| crystal | symmetry | system | method | result |
|---|---|---|---|---|
| Mn3Fe2Sn(PO4)6 | P1 | - | r2SCAN+U | single-crystal elastic constant C11 210 GPa; single-crystal elastic constant C12 108 GPa; single-crystal elastic constant C13 98.6 GPa; single-crystal elastic constant C22 216 GPa; single-crystal elastic constant C23 103 GPa; single-crystal elastic constant C33 207 GPa |
| V4InB4 | Pmmn | - | DFT-r2SCAN | V/N 10.7 A^3/atom |
| Sr6YMn(BO3)6 | P-1 | absolute temperature 600 K | r2SCAN+U | phonon thermal conductivity 1.2 W/(m·K); isotopically pure lattice thermal conductivity 1.3 W/(m·K); lattice thermal conductivity at a grain size of 100 nm 1.2 W/(m·K); lattice thermal diffusivity 0.43 mm²/s; isochoric heat capacity per unit volume 2.91 MJ/(m³ K); anharmonic phonon linewidth as a percentage of phonon frequency (weighted by heat capacity) 5.9 |
| Ta3BC2 | I4/mmm | - | DFT-r2SCAN | perceptual lightness L* 67; redness (a*) -4; b* (CIELAB color) 2; CIELAB chroma C* 4 |